First-principles data

Crystal  Symmetry  System  observed  Functional  Remark  Result
trirutile Al₂O₆Te  -  -  -  r2SCAN  -  square root of the c-axis mean-square displacement (MSD) of Al at 298 K 0.050 Å; root-mean-square displacement of aluminum perpendicular to the c axis at 298 K 0.058 Å; square root of the c-axis mean-square displacement (MSD) of Te at 298 K 0.040 Å; root-mean-square displacement of tellurium perpendicular to the c axis at 298 K 0.045 Å; square root of the c-axis mean-square displacement (MSD) of O at 298 K 0.056 Å; root-mean-square displacement of oxygen perpendicular to the c axis at 298 K 0.065 Å
As₂CuY₂  P6₃/mmc, #194  -  -  r2SCAN  -  Y 4d projected DOS at the Fermi level (states/eV per Y atom) 0.65; Cu 3d projected DOS at the Fermi level (states/eV per Cu atom) 0.045; As 4s projected DOS at the Fermi level (states/eV per As atom) 0.002; As 4p projected DOS at the Fermi level (states/eV per As atom) 0.048
Li₄Sb₄Sr₃  Immm, #71  free holes  -  r2SCAN with spin–orbit coupling  The undoped crystal's own electrons and holes change the coefficient by 10 μV/K or more up to 10²⁰ per cm³ at 300 K, up to 10²¹ at 600 K and up to 10²¹ at 900 K, and the second set's often at heavier doping and lower temperature too. Those values, of which some even have their sign reversed, hang on the overlap, and on giving electrons and holes the same relaxation time. r2SCAN can close a real gap. HSE06 gives these bands no gap  S at carrier concentration 1e+18 cm⁻³ and T = 900 K -10 μV K⁻¹; S at carrier concentration 1e+19 cm⁻³ and T = 900 K -9 μV K⁻¹; S at carrier concentration 1e+20 cm⁻³ and T = 900 K -2 μV K⁻¹; S at carrier concentration 1e+21 cm⁻³ and T = 900 K 38 μV K⁻¹
Mn₇O₁₂Si  I4₁/acd, #142  at T = 600 K  -  r2SCAN+U  -  single-grain lattice thermal conductivity κl (a axis, 100 nm grain) 1.8 W m⁻¹ K⁻¹; κL along b in a single 100 nm grain 1.8 W m⁻¹ K⁻¹; grain-interior phonon thermal conductivity parallel to c at 100 nm grain size 2.0 W m⁻¹ K⁻¹
GaLa₃Se₇Zn  P6₃, #173  -  -  r2SCAN+rVV10  -  mean Bader effective charge QB of La 1.87 e; mean Bader effective charge QB of Zn 0.64 e; mean Bader effective charge QB of Ga 1.07 e; mean Bader effective charge QB of Se -1.05 e
Cu₇Zn₁₆Zr₆  Fm3̄m, #225  -  -  r2SCAN  -  interband contribution to ε2 at 3 eV 12; interband contribution to ε2 at 5 eV 11
Cs2Pd(CO3)2  C2/m  -  -  r2SCAN  -  hole effective mass along [010] 1.5 m_e
Cd4BeS5  I-4m2  -  -  CAM-B3LYP  -  theoretical bandgap 5.03 eV
Ge in place of Si at the interface of NiSi2(111) on Si(111), type B  -  1.95×10¹⁴ per cm²  -  HSE06  an idealized interface; the same calculation in r2SCAN failed its lab check  relative energy E_rel on an interior Si lattice site (main interface site taken as zero) 0.01 eV; relative energy (Si site in the 3rd Si atomic layer vs. main interface site) 0.01 eV; energy at the substitutional site in the second Si atomic layer relative to the main interface site 0.01 eV; energy on the substitutional site in the first atomic layer of Si relative to the main interface site 0.00 eV; site energy when replacing silicon in the interior of NiSi₂, with the main interface site taken as zero 0.39 eV
tetragonal yttrium niobate  -  -  YNbO4 (C2/c): optical gap 4.3 eV (luminescence excitation spectrum)  DD-RSH-CAM+SOC  -  theoretical lowest direct bandgap 6.965 eV
MgSc  P4/nmm, #129  -  -  r2SCAN  -  spectral reflectance R(λ) at 450 nm 54 %; spectral reflectance R(λ) at 550 nm 62 %; spectral reflectance R(λ) at 633 nm 59 %; spectral reflectance R(λ) at 650 nm 59 %
Mn2AuS4  Fd-3m  neutral Au-on-S antisite, 28-atom cell  -  PBEsol  -  near-Fermi-level density of states (DOS, window half-width ≈ 0.4 eV) 0.553 states/eV per atom; spin polarization P close to the Fermi level -60.95 %; M_tot per cell 19.04 μB; largest single-site spin moment (m_max) 2.337 μB